DFT results

crystal; symmetry; system; functional; remark; result
RhPtAgIn; F-43m; -; DFT-r2SCAN; -; "imaginary part of the interband dielectric function at 0.5 eV 16; imaginary part of the interband dielectric function at 0.75 eV 27; imaginary part of the interband dielectric function at 1 eV 37; imaginary part of the interband dielectric function at 1.25 eV 26; imaginary part of the interband dielectric function at 1.5 eV 21; imaginary part of the interband dielectric function at 2 eV 17"
VMo4Ir5; P4/mmm; (101) surface, 10.8 Å film; r²SCAN+SOC; doubtful: it includes the strain energy of another functional's geometry; surface formation energy 3.16 J/m2
ordered Al₂CSe₀.₅S₀.₅ (110) surface; I-4; Al termination above CSe, from the bulk band edges; DFT-HSE06; -; E_vac − E_VBM 6.29 eV
V₃Pb₄KO₁₂; P-3; -; DFT-HSE06; -; mean atomic volume 16.9 Å^3/atom
Ta37Si13; Cmm2; no spin; r²SCAN+rVV10; -; formation energy per atom -0.44 eV atom⁻¹
TaTe₂; R3m; -; rVV10; -; lowest optical phonon frequency at Γ (imaginary shown as negative) 95.26 1/cm
rhombohedral Zn₂GeO₄ (10-11) surface; -; O termination above Zn, Ge, O, Zn (out of ZnO) and 2 O, from the bulk band edges; DFT-r2SCAN; -; E_vac − E_VBM 7.74 eV
Hf3PtSe8; P-3m1; -; HSE06+D3(BJ); -; calculated Eg (direct) 1.709 eV
ordered Mg₀.₇₅Hg₀.₂₅Se; P-43m; -; LDA (VWN); -; calculated electronic band gap 1.19 eV
CdMnOS; P4/nmm; -; DFT-PBEsol; not the ground state; formation energy per atom -0.86 eV atom⁻¹
AlFeVC; P-3m1; -; r²SCAN with spin–orbit coupling; -; "MAE/V -0.82 MJ/m³; magnetic anisotropy ΔE -0.23 meV per magnetic atom"
MgMnVP₂O₈F₂; P-1; at 300 K; r²SCAN+U; -; "100 × F_cubic/F_harmonic at classical thermal displacements 14; four-phonon percentage of the total scattering rate of heat-carrying phonons 14; tunnelling contribution as a percentage of thermal conductivity 9"
Cmcm YGe(001) on R-3m B6P(01-12); -; -; r²SCAN+rVV10 with HSE06 band edges; this method failed a lab check: a barrier's change between two metals on one substrate; "barrier height ΦBn 1.12 eV; barrier height ΦBp 2.09 eV"
ZnNiRhSc; F-43m; -; HSEsol; -; "mean density of states in a window of roughly ±0.2 eV centred on EF 0.402 states/eV per atom; mean magnitude of the group velocity on the Fermi surface 3.864 10⁵ m/s"
Sn₂FeBaF₈; P-1; -; r²SCAN+U; -; "K/μ 2.45; longitudinal sound velocity vL 3.75 km/s; shear sound velocity 1.93 km/s; average sound velocity 2.16 km/s; Debye temperature θD 253 K; minimum lattice thermal conductivity κ_min 0.66 W m⁻¹ K⁻¹"
Sc2TeSe2; Immm; -; DFT-r2SCAN; -; "1D RMS atomic displacement (Sc, 0 K) 4.8 pm; 1D RMS atomic displacement (Sc, 300 K) 9.5 pm; 1D RMS atomic displacement (Se, 0 K) 4.2 pm; 1D RMS atomic displacement (Se, 300 K) 9.2 pm; 1D RMS atomic displacement (Te, 0 K) 4.5 pm; 1D RMS atomic displacement (Te, 300 K) 13.6 pm"